Computed values

[DFT (r2SCAN)] Ag1 Mg4 Sr1 Zn2 in #166: states at the Fermi level per eV per atom of its element (Sr 4d) = 1.10, states at the Fermi level per eV per atom of its element (Ag 4d) = 0.022, states at the Fermi level per eV per atom of its element (Zn 3d) = 0.005
[DFT (r2SCAN)] S1 Ti2 Zr1 in #62: states at the Fermi level per eV per atom of its element (Zr 4d) = 0.49, states at the Fermi level per eV per atom of its element (Ti 3d) = 0.68, states at the Fermi level per eV per atom of its element (S 3p) = 0.031
[DFT (r2SCAN)] Ge1 Mg1 Mn1 in #129: states at the Fermi level per eV per atom of its element (Mn 3d) = 0.48, states at the Fermi level per eV per atom of its element (Ge 4s) = 0.006, states at the Fermi level per eV per atom of its element (Ge 4p) = 0.23
[DFT (r2SCAN)] PtAgAu4 in Cmmm: states at the Fermi level per eV per atom of its element (Pt 5d) = 0.32, states at the Fermi level per eV per atom of its element (Ag 4d) = 0.050, states at the Fermi level per eV per atom of its element (Au 5d) = 0.088
[r2SCAN+rVV10] N1 Pt1 Sb1 Sr2 in #123: states at the Fermi level per eV per atom of its element (Sr 4d) = 0.099, states at the Fermi level per eV per atom of its element (Pt 5d) = 0.34, states at the Fermi level per eV per atom of its element (Sb 5s) = 0.012, states at the Fermi level per eV per atom of its element (Sb 5p) = 0.38, states at the Fermi level per eV per atom of its element (N 2p) = 0.32
[DFT (r2SCAN)] Au1 Zn8 in #139: states at the Fermi level per eV per atom of its element (Au 5d) = 0.087, states at the Fermi level per eV per atom of its element (Zn 3d) = 0.010
[DFT (r2SCAN)] Co9 Y1 Zr2 in #166: states at the Fermi level per eV per atom of its element (Y 4d) = 0.48, states at the Fermi level per eV per atom of its element (Zr 4d) = 0.67, states at the Fermi level per eV per atom of its element (Co 3d) = 1.08
[r2SCAN+rVV10] Bi2 La6 S1 Te3 in #12: states at the Fermi level per eV per atom of its element (S 3p) = 0.026
[DFT (r2SCAN)] RhPtCuIn in F-43m: states at the Fermi level per eV per atom of its element (Rh 4d) = 0.45, states at the Fermi level per eV per atom of its element (Pt 5d) = 0.17, states at the Fermi level per eV per atom of its element (Cu 3d) = 0.14, states at the Fermi level per eV per atom of its element (In 5s) = 0.027, states at the Fermi level per eV per atom of its element (In 5p) = 0.12
[DFT (r2SCAN)] SrNi3P3 in Pm-3n: states at the Fermi level per eV per atom of its element (Sr 4d) = 0.23, states at the Fermi level per eV per atom of its element (Ni 3d) = 0.66, states at the Fermi level per eV per atom of its element (P 3p) = 0.48
[DFT (r2SCAN)] CdSnGeAsP in P1: states at the Fermi level per eV per atom of its element (Cd 4d) = 0.001, states at the Fermi level per eV per atom of its element (Sn 5s) = 0.010, states at the Fermi level per eV per atom of its element (Sn 5p) = 0.025, states at the Fermi level per eV per atom of its element (Ge 4s) = 0.016, states at the Fermi level per eV per atom of its element (Ge 4p) = 0.019, states at the Fermi level per eV per atom of its element (As 4s) = 0.011
[DFT (r2SCAN)] Cd1 Na2 Pb1 in #216: states at the Fermi level per eV per atom of its element (Cd 4d) = 0.003, states at the Fermi level per eV per atom of its element (Pb 6s) = 0.019, states at the Fermi level per eV per atom of its element (Pb 6p) = 0.25
[DFT (r2SCAN)] FeCo2InC in P4/mmm: states at the Fermi level per eV per atom of its element (Fe 3d) = 0.80, states at the Fermi level per eV per atom of its element (Co 3d) = 0.80, states at the Fermi level per eV per atom of its element (In 5s) = 0.066, states at the Fermi level per eV per atom of its element (In 5p) = 0.13, states at the Fermi level per eV per atom of its element (C 2p) = 0.22
[DFT (r2SCAN)] Au2 Ge2 La1 Mg2 in #166: states at the Fermi level per eV per atom of its element (La 5d) = 0.54, states at the Fermi level per eV per atom of its element (La 4f) = 0.092, states at the Fermi level per eV per atom of its element (Au 5d) = 0.042, states at the Fermi level per eV per atom of its element (Ge 4s) = 0.014, states at the Fermi level per eV per atom of its element (Ge 4p) = 0.19
[DFT (r2SCAN)] Ba2IrPt3Ge4 in P-4m2: states at the Fermi level per eV per atom of its element (Ba 5d) = 0.44, states at the Fermi level per eV per atom of its element (Ir 5d) = 0.85, states at the Fermi level per eV per atom of its element (Pt 5d) = 0.31, states at the Fermi level per eV per atom of its element (Ge 4s) = 0.033, states at the Fermi level per eV per atom of its element (Ge 4p) = 0.44
[DFT (r2SCAN)] Mn2Fe in P-62m: states at the Fermi level per eV per atom of its element (Mn 3d) = 0.18, states at the Fermi level per eV per atom of its element (Fe 3d) = 0.34
[DFT (r2SCAN)] Ge1 Li1 Zn1 in #187: states at the Fermi level per eV per atom of its element (Zn 3d) = 0.009, states at the Fermi level per eV per atom of its element (Ge 4s) = 0.009, states at the Fermi level per eV per atom of its element (Ge 4p) = 0.37
[DFT (r2SCAN)] C4 Nb2 Ta1 Ti1 in #10: states at the Fermi level per eV per atom of its element (Ti 3d) = 0.45, states at the Fermi level per eV per atom of its element (Ta 5d) = 0.35, states at the Fermi level per eV per atom of its element (Nb 4d) = 0.58, states at the Fermi level per eV per atom of its element (C 2p) = 0.16
[DFT (r2SCAN)] H6 Li1 Ta2 in #12: states at the Fermi level per eV per atom of its element (Ta 5d) = 1.15, states at the Fermi level per eV per atom of its element (H 1s) = 0.010
[r2SCAN+rVV10] NbRuTe2 in P21/c: states at the Fermi level per eV per atom of its element (Ru 4d) = 1.42, states at the Fermi level per eV per atom of its element (Nb 4d) = 1.04, states at the Fermi level per eV per atom of its element (Te 5s) = 0.017, states at the Fermi level per eV per atom of its element (Te 5p) = 0.36
[DFT (r2SCAN)] Au1 Ga7 Sr2 in #115: states at the Fermi level per eV per atom of its element (Sr 4d) = 0.21, states at the Fermi level per eV per atom of its element (Au 5d) = 0.095, states at the Fermi level per eV per atom of its element (Ga 4s) = 0.029, states at the Fermi level per eV per atom of its element (Ga 4p) = 0.21
[DFT (r2SCAN)] In1 Sc1 Zr6 in #187: states at the Fermi level per eV per atom of its element (Sc 3d) = 0.36, states at the Fermi level per eV per atom of its element (Zr 4d) = 0.48, states at the Fermi level per eV per atom of its element (In 5s) = 0.016, states at the Fermi level per eV per atom of its element (In 5p) = 0.17
[DFT (r2SCAN)] Ca1 Mg6 Ni6 in #71: states at the Fermi level per eV per atom of its element (Ca 3d) = 0.45, states at the Fermi level per eV per atom of its element (Ni 3d) = 0.64
[DFT (r2SCAN)] Al2 Ba1 Zn1 in #160: states at the Fermi level per eV per atom of its element (Ba 5d) = 0.86, states at the Fermi level per eV per atom of its element (Zn 3d) = 0.011, states at the Fermi level per eV per atom of its element (Al 3p) = 0.32
[DFT (r2SCAN)] Nb2 Ni3 Ru3 in #47: states at the Fermi level per eV per atom of its element (Nb 4d) = 0.32, states at the Fermi level per eV per atom of its element (Ni 3d) = 0.61, states at the Fermi level per eV per atom of its element (Ru 4d) = 0.83
[DFT (r2SCAN)] Hf1 Mn1 Zn17 in #160: states at the Fermi level per eV per atom of its element (Hf 5d) = 0.76, states at the Fermi level per eV per atom of its element (Mn 3d) = 0.45, states at the Fermi level per eV per atom of its element (Zn 3d) = 0.006
[DFT (r2SCAN)] Ni3 Pd1 Y4 in #25: states at the Fermi level per eV per atom of its element (Y 4d) = 0.79, states at the Fermi level per eV per atom of its element (Ni 3d) = 0.33, states at the Fermi level per eV per atom of its element (Pd 4d) = 0.11
[DFT (r2SCAN)] Ge3 Ir2 Ti3 in #189: states at the Fermi level per eV per atom of its element (Ti 3d) = 0.68, states at the Fermi level per eV per atom of its element (Ir 5d) = 0.27, states at the Fermi level per eV per atom of its element (Ge 4s) = 0.019, states at the Fermi level per eV per atom of its element (Ge 4p) = 0.17
[DFT (r2SCAN)] Ti4InC2As in P-6m2: states at the Fermi level per eV per atom of its element (Ti 3d) = 0.72, states at the Fermi level per eV per atom of its element (In 5s) = 0.031, states at the Fermi level per eV per atom of its element (In 5p) = 0.16, states at the Fermi level per eV per atom of its element (C 2p) = 0.055, states at the Fermi level per eV per atom of its element (As 4s) = 0.012, states at the Fermi level per eV per atom of its element (As 4p) = 0.43
[DFT (r2SCAN)] Au1 Hf2 N1 V1 in #123: states at the Fermi level per eV per atom of its element (Hf 5d) = 0.49, states at the Fermi level per eV per atom of its element (V 3d) = 0.35, states at the Fermi level per eV per atom of its element (Au 5d) = 0.12, states at the Fermi level per eV per atom of its element (N 2p) = 0.033
[DFT (r2SCAN)] Hf2 In3 in #83: states at the Fermi level per eV per atom of its element (Hf 5d) = 0.82, states at the Fermi level per eV per atom of its element (In 5s) = 0.037, states at the Fermi level per eV per atom of its element (In 5p) = 0.16
[DFT (r2SCAN)] Al1 Ca6 Mg1 in #139: states at the Fermi level per eV per atom of its element (Ca 3d) = 0.63, states at the Fermi level per eV per atom of its element (Al 3p) = 0.80